DFT results

## CuFe2InSe4 (I-42m, No. 121)
r2SCAN meta-GGA results
Néel point: 280 K
mean-field transition temperature T_MF: 490 K
Curie–Weiss θ: -512 K
magnon bandwidth W: 68 meV
fastest spin-wave speed: 30 km/s
lowest spin-wave speed c_min: 11 km/s

## AgCuZnSiSe4 (I-4, No. 82), (100)-plane biaxial strain: +1%, cell clamped out of plane
DFT (PBEsol) results
lowest Γ-point phonon frequency excluding acoustic modes (imaginary reported as negative): 46.81 cm^-1

## Cs2CuI8 (P-1, No. 2)
r²SCAN+rVV10 results
net spin moment: 0.00 μB per atom

## cubic BaNbO3(100) on top of cubic V(100)
r²SCAN+rVV10 results
W_sep: 4.63 J m⁻²
smallest cross-interface atomic separation: 1.94 Å
contact potential V_c: -1.13 eV

## La2Ag2O5 (C2/m, No. 12), (100) biaxial strain, ε = -3%
r2SCAN meta-GGA results
lowest Γ-point phonon frequency excluding acoustic modes (imaginary reported as negative): 65.14 cm^-1

## BiVO4 (Pbcn), Ni on V's site, in the growth that favours it most
r²SCAN with HSE06 band edges results
remark: further charges may be stable
E_f(q = +2, E_F = E_VBM): 0.95 eV
E_f(q = +1, E_F = E_VBM): 2.07 eV
E_f(q = 0, E_F = E_VBM): 3.50 eV
E_f(q = -1, E_F = E_VBM): 4.12 eV
E_f(q = -2, E_F = E_VBM): 5.41 eV

## Mg6ZnIn2 (P-62m, No. 189), neutral vacant In site, 27 atoms per supercell, pure elements as reference
optB86b-vdW results
remark: doubtful: it includes the strain energy of another functional's geometry
defect formation enthalpy ΔH_f: 1.08 eV

## Rb3TlO3 (C2/m, No. 12)
r²SCAN+SOC results
band gap E_g including spin-orbit coupling (r2SCAN): 1.86 eV

## LaIrAs (P63/mmc, No. 194)
r2SCAN meta-GGA results
average interband dielectric loss factor ε″ over the 800–2500 nm band: 25

## ScRh2Al (Fm-3m, No. 225)
r2SCAN meta-GGA results
imaginary part of the dielectric constant due to interband transitions at 3 eV: 12
imaginary part of the dielectric constant due to interband transitions at 5 eV: 15

## Na3B3O4(OH)4 (Cc, No. 9)
r2SCAN meta-GGA results
average Bader volume of Na: 8.9 Å3
average Bader volume of H: 1.7 Å3
average Bader volume of B: 1.3 Å3
average Bader volume of O: 16.4 Å3

## zinc-blende cadmium monosulfide
DFT (PBEsol) results
longitudinal sound speed c_l: 4.18 km/s
shear-wave speed: 1.91 km/s
Θ_D: 217 K
experiment: CdS (P63mc): longitudinal speed of sound 4.5 km/s (single crystal, 300 K, piezoelectrically active mode), Debye temperature 219 K; CdS (wurtzite, P63mc): transverse speed of sound 1.84 km/s